Simulation summary

formula & space group & method & remark & result \\
\hline
Al2Ga3Sb2As3 & Cm & DFT-PBEsol & - & conventional cell volume (20 atoms) 499.8 Å³; volume per atom 24.99 Å³ \\
ZnPt(CN)$_{2}$ & I4/mmm & DFT-r2SCAN & - & unit cell volume 179.3 Å³; number of atoms in the cell 12 \\
Na$_{6}$Ca(SO$_{4}$)$_{4}$ & P2$_{1}$/c & r2SCAN+rVV10 & - & unit-cell volume (54 atoms) 679.9 Å³ \\
Sr$_{6}$CuRu$_{2}$O$_{12}$ & C2/m & r2SCAN+U & - & volume of the unit cell 580.4 Å³; number of atoms in the cell 42 \\
SnSi3O8 & P3 & DFT-PBEsol & - & unit cell volume (12 atoms) 211.4 Å³; volume per atom 17.62 Å³ \\
KNaTeBr$_{2}$Cl$_{4}$ & C2 & DFT-PBEsol & - & unit cell volume 587.1 Å³; number of atoms in the cell 18 \\
AgHg$_{2}$InSe$_{4}$ & Fmm2 & DFT-PBEsol & - & volume of the unit cell (32 atoms) 901.2 Å³; volume per atom 28.16 Å³ \\
W$_{3}$Ta$_{3}$PtAg & Pmmm & PET-MAD-S 1.6 (machine-learned potential) & - & cell volume V 132.6 Å³; number of formula units Z 1 \\
LaIrGe & P4/nmm & DFT-r2SCAN & - & unit cell volume 133.4 Å³; number of formula units Z 2 \\
LiPt$_{7}$ & Fm-3m & DFT-r2SCAN & - & conventional cell volume 473.9 Å³; number of formula units Z 4; volume per atom 14.81 Å³ \\
Mn$_{6}$FeGaO$_{2}$ & Fm-3m & DFT-r2SCAN & - & volume of the conventional unit cell (40 atoms) 514.8 Å³ \\
211 MAX phase Ti$_{2}$AlC & - & DFT-r2SCAN & - & cell volume V (8 atoms) 110.8 Å³; volume per atom 13.86 Å³ \\
CoPtSi$_{2}$ & Pmc2$_{1}$ & MACE-MPA-0 (machine-learned potential) & - & conventional cell volume (Z = 2) 107.6 Å³ \\
CdZn$_{5}$S$_{4}$Te$_{2}$ & Cm & DFT-HSE06 & - & cell volume (Z = 2) 568.9 Å³; volume per atom 23.71 Å³ \\
YbMn2Sn2 & I4/mmm & MACE-MPA-0 (machine-learned potential) & not the ground state & conventional cell volume (10 atoms) 219.9 Å³ \\
Hf$_{2}$NiAl & Pmm2 & DFT-PBEsol & - & cell volume V (Z = 1) 68.27 Å³; volume per atom 17.07 Å³ \\
double perovskite WCoBa2O6 & - & MACE-MPA-0 (machine-learned potential) & - & unit cell volume 564.3 Å³; number of formula units Z 4; volume per atom 14.11 Å³ \\
AlSCl & P3m1 & rev-vdW-DF2 & - & unit-cell volume (3 atoms) 70.10 Å³ \\
GaP & - & DFT-PBE & - & volume of the conventional unit cell (8 atoms) 166.7 Å³ \\
Th$_{3}$Pd$_{2}$Ga$_{9}$ & Immm & DFT-r2SCAN & - & unit cell volume 544.0 Å³; number of atoms in the cell 28 \\
Ge2SiS6 & Ccce & r2SCAN+rVV10 & - & volume of the conventional unit cell 783.0 Å³; number of formula units Z 4 \\
ZrTiS$_{4}$ & Cmmm & GFN1-xTB (tight binding) & doubtful: it relaxed to a cell whose proportions differ from the given one's by over 8% & cell volume 243.6 Å³; number of formula units Z 2 \\
Rb2Np(PO4)2 & P-3 & r2SCAN+U & - & volume of the unit cell (13 atoms) 236.2 Å³ \\
TiMoN & I4$_{1}$md & PET-OMat-S (machine-learned potential) & - & unit-cell volume (12 atoms) 148.5 Å³; volume per atom 12.37 Å³ \\
chalcopyrite LiInTe2 & I-42d & DFT-r2SCAN & - & unit cell volume (16 atoms) 534.1 Å³ \\
NiAg8 & I4/mmm & DFT-PBEsol & - & volume of the unit cell 286.6 Å³; number of formula units Z 2 \\
Ca$_{6}$As$_{2}$Se$_{3}$ & C2/m & DFT-r2SCAN & - & unit cell volume 649.0 Å³; number of formula units Z 2 \\
TaNb$_{5}$Fe$_{2}$ & I4/mmm & DFT (LDA) & - & volume of the unit cell 245.8 Å³; number of formula units Z 2; volume per atom 15.36 Å³ \\
PrAsO4 & I41/a & DFT-HSE06 & - & unit cell volume 310.8 Å³; number of atoms in the cell 24 \\
Ge & Cmmm & DFT-r2SCAN & - & unit cell volume 37.33 Å³; number of atoms in the cell 2; volume per atom 18.66 Å³ \\
Zr2CBr2 & P-3m1 & rev-vdW-DF2 & - & unit cell volume (Z = 1) 99.85 Å³ \\
RbBa2F5 & R3m & DFT-HSE06 & - & volume of the conventional unit cell (hexagonal axes, 24 atoms) 512.9 Å³ \\